First-principles data

Calculations on C6H8Cl3NO in P21/c, #14 with r²SCAN+rVV10 yield an average Bader charge of C of 0.09 e, an average Bader charge of H of 0.39 e, an average Bader charge of O of -1.24 e, an average Bader charge of N of -1.22 e and an average Bader charge of Cl of -0.40 e. With r2SCAN, we obtain for CaYCo4P4 in P4/mmm, #123 an interband imaginary permittivity ε″ at 3 eV of 9.7 and an interband imaginary permittivity ε″ at 5 eV of 9.0. With r2SCAN, we obtain for CsInBiH in P3m1, #156 (under biaxial strain of -2% in the (0001) plane) (remark: doubtful) a theoretical energy band gap of 0.33 eV. With r²SCAN with HSE06 band edges, we obtain for substitutional Cl on the O site (Cl_O) in orthorhombic perovskite BiInO3 in Pna21, #33 (4a (0.17, 0.16, 0.23), allowed μ_i giving the lowest defect ΔH_f) an energy of defect formation with the Fermi level at the gap centre of 2.17 eV.